DFT results

Q: What does r2SCAN give for FePd5Pt6 (Immm, orthorhombic)?
A: The plasma frequency is 5.03 eV, the rms Fermi velocity ⟨v_F²⟩^(1/2) is 3.80 ×10⁵ m/s, the bulk resistivity × electron mean free path is 9.23 ×10⁻¹⁶ Ω m², the smallest principal plasma frequency is 4.79 eV, the largest principal plasma frequency is 5.30 eV and the resistivity–mean free path product along the best axis is 8.32 ×10⁻¹⁶ Ω m².

Q: What does r2SCAN+rVV10 give for Rb2CePaSe4 (P2/m, monoclinic)?
A: The plasma frequency is 0.86 eV, the rms Fermi velocity ⟨v_F²⟩^(1/2) is 1.70 ×10⁵ m/s, the bulk resistivity × electron mean free path is 121 ×10⁻¹⁶ Ω m², the smallest principal plasma frequency is 0.75 eV, the largest principal plasma frequency is 0.97 eV and the resistivity–mean free path product along the best axis is 89.7 ×10⁻¹⁶ Ω m².

Task: estimate the r2SCAN result for LaRh2As2 (I4/mmm, tetragonal).
Answer: plasma frequency 4.37 eV, rms Fermi velocity ⟨v_F²⟩^(1/2) 4.00 ×10⁵ m/s, bulk resistivity × electron mean free path 12.1 ×10⁻¹⁶ Ω m², smallest principal plasma frequency 4.06 eV, largest principal plasma frequency 4.92 eV and resistivity–mean free path product along the best axis 10.8 ×10⁻¹⁶ Ω m²

Task: estimate the r2SCAN result for C15 LaRu2 (Fd-3m, cubic).
Answer: plasma frequency 3.17 eV, rms Fermi velocity ⟨v_F²⟩^(1/2) 2.58 ×10⁵ m/s and bulk resistivity × electron mean free path 14.2 ×10⁻¹⁶ Ω m²

Task: estimate the r2SCAN result for L12 ZrAl3.
Answer: plasma frequency 6.89 eV, rms Fermi velocity ⟨v_F²⟩^(1/2) 8.81 ×10⁵ m/s and bulk resistivity × electron mean free path 9.70 ×10⁻¹⁶ Ω m²

Q: What does r2SCAN give for Ti3Si (Pm-3m)?
A: The plasma frequency is 3.49 eV, the rms Fermi velocity ⟨v_F²⟩^(1/2) is 3.06 ×10⁵ m/s and the bulk resistivity × electron mean free path is 12.9 ×10⁻¹⁶ Ω m².

Q: What does r2SCAN give for TiNi2Cu (I4/mmm, tetragonal)?
A: The plasma frequency is 4.35 eV, the rms Fermi velocity ⟨v_F²⟩^(1/2) is 4.48 ×10⁵ m/s, the bulk resistivity × electron mean free path is 12.3 ×10⁻¹⁶ Ω m², the smallest principal plasma frequency is 3.96 eV, the largest principal plasma frequency is 5.04 eV and the resistivity–mean free path product along the best axis is 9.06 ×10⁻¹⁶ Ω m².

Task: estimate the r2SCAN result for Ca4RhGe (C2/c, monoclinic).
Answer: plasma frequency 2.18 eV, rms Fermi velocity ⟨v_F²⟩^(1/2) 3.24 ×10⁵ m/s, bulk resistivity × electron mean free path 36.4 ×10⁻¹⁶ Ω m², smallest principal plasma frequency 1.79 eV, largest principal plasma frequency 2.70 eV and resistivity–mean free path product along the best axis 26.6 ×10⁻¹⁶ Ω m²